Calculated properties

Within DFT (r2SCAN), Mg3N4SnSr (space group Cm) is found to have a bulk modulus divided by modulus of rigidity of 1.94, a longitudinal sound velocity of 6.40 km s⁻¹, a transverse acoustic velocity of 3.54 km s⁻¹, a mean sound velocity v_m of 3.94 km s⁻¹, a Debye temperature of 486 K and a minimum phonon thermal conductivity of 1.3 W m⁻¹ K⁻¹.

Within r²SCAN+rVV10, Nb4SiTe4 (space group Pbam) (600 K) (remark: metallic, and in good metals electrons carry most of the heat; the lattice part leaves out scattering by electrons, so may be too high) is found to have a κ_L of 3.7 W m⁻¹ K⁻¹, a κ_lat without phonon-isotope scattering of 3.8 W m⁻¹ K⁻¹, a lattice thermal conductivity at a crystallite size of 100 nm of 2.5 W m⁻¹ K⁻¹, a thermal diffusivity α (lattice only) of 2.4 mm²/s, a heat capacity at constant volume (C_v) of 1.54 MJ/(m³ K) and a mode-heat-capacity-weighted average anharmonic linewidth as a percentage of frequency of 2.1.

Ca2Ni6SiC (space group R-3m) was studied in hybrid DFT (HSE06), where its theoretical E_g equals 0.0 eV.

Within DD-RSH-CAM, interstitial H (H_i) in olivine-type GeMg2S4 (remark: further charges may be stable) is found to have a (-1/+1) CTL above the VBM of 2.77 eV and a (-1/+1) CTL below the CBM of 1.49 eV.

Ca2Au2AsP (space group P3m1) (+1.8% shear strain between [0001] and [11-20]) was studied in PET-MAD-S 1.6 (machine-learned potential) (remark: doubtful), where its lowest zone-centre optic mode frequency (negative when imaginary) equals 37.27 1/cm.

AuPdSn4 (space group P4/mmm) was studied in DFT (r2SCAN), where its volume equals 24 Å³ per atom.

Within hybrid DFT (HSE06), Cl9Cs5Nb2S4 (space group Immm) is found to have a theoretical E_g of 2.7 eV.

Tl2BiCuCl6 (space group I4mm) was studied in r²SCAN+rVV10, where its electron density-of-states effective mass equals 1.0 m0, its effective density of states in the conduction band at room temperature equals 2.6e+19 cm^-3, its spacing of the two lowest CBs equals 1.10 eV, its effective mass (holes) equals 0.57 m0, its density-of-states mass m_d* for holes equals 1.4 m0 and its N_v at room temperature equals 4.2e+19 cm^-3.